First-principles data

formula & space group & system & functional & remark & result & measured \\
\hline
Ca5 Ga2 Sb6 & No. 55 & - & HSE & - & calculated band gap 0.37 eV & optical gap 0.43 eV (Ca5Ga2As6 type, optical absorption) \\
Sb2O3 & Pccn & F on O's site, site 4c at 0.25 0.25 0.02, in the growth that favours it most & r2SCAN with HSE06 band edges & - & formation energy with Fermi level at valence band top (charge +1) -1.70 eV; formation energy with Fermi level at valence band top (charge -1) 3.36 eV & - \\
Cu1 Ga5 La1 Pt1 & No. 44 & - & r²SCAN & - & colour CIELAB (L*) 83; colour CIELAB (a*) 0.00; colour CIELAB (b*) 1; colour CIELAB (C*) 1 & - \\
Zr2Mo3Si4 & Pnma & - & r²SCAN & - & nearest neighbours (Si–Si) 2.47 Å; nearest neighbours (Mo–Si) 2.48 Å; nearest neighbours (Zr–Si) 2.73 Å & - \\
beta-Ga2O3 & C2/m & As on O's site, site 4i at 0.5 0 0.76, in the growth that favours it most & r2SCAN with HSE06 band edges & further charges may be stable & formation energy with Fermi level at valence band top (charge +2) -0.31 eV; formation energy with Fermi level at valence band top (charge 0) 4.22 eV; formation energy with Fermi level at valence band top (charge -1) 8.25 eV & - \\
As1 Be2 N3 & No. 36 & at 10 GPa & r²SCAN & without LO-TO splitting & top optical phonon 885 cm⁻¹ & - \\
As2 Cu3 K3 (0001) & No. 166 & - & the study of adsorption in HSE06+D4 (starting from r2SCAN's structures) & - & adsorption energy of CO by HSE06+D4 -0.28 eV & - \\
KSc4GeAs2Te2 & R-3m & - & r²SCAN & - & net moment 0.00 μB per atom & - \\
C$_{16}$H$_4$Br$_4$N$_4$ & No. 2 & +3.6% biaxial strain parallel to (100), zero out-of-plane strain & r2SCAN+D4 & doubtful & hole mass (harmonic mean over directions) 1.911 m_e & - \\
TaCrAl & Amm2 & - & r²SCAN & - & states at the Fermi level 0.56 per eV per atom & - \\
Hg1 Rb1 Sb1 & No. 194 & - & r2SCAN+rVV10 & - & density 6.26 g/cm³; energy above competing phases -67 meV/atom; cohesive energy 1.91 eV/atom; states at Fermi level 0.03 per eV per atom & - \\
Br1 Lu1 S1 & No. 59 & - & GW (G0W0@r2SCAN) & - & calculated least direct gap 4.62 eV; quasiparticle weight at valence top 0.79; quasiparticle weight at conduction bottom 0.81; calculated band gap with spin-orbit coupling 4.54 eV; calculated least direct gap with spin-orbit coupling 4.54 eV & - \\